Mg2CrTiN4 in C2/m (u: 5.7, j: 0.45, double counting: fixed, bands: pbesol, kelvin: 600) was studied in PBEsol+DMFT at 600 K with U = 5.7 eV, J = 0.45 eV and a fixed double counting, paramagnetic, where its paramagnet's gap by DMFT equals 0.0 eV, its mass enhancement by DMFT equals 2.06, its electronic heat capacity coefficient γ by DMFT, per formula unit equals 11.7 mJ/(mol K²), its paramagnet's largest lasting local moment along one axis by DMFT equals 1.09 μB and its largest instantaneous local moment along one axis by DMFT equals 2.05 μB.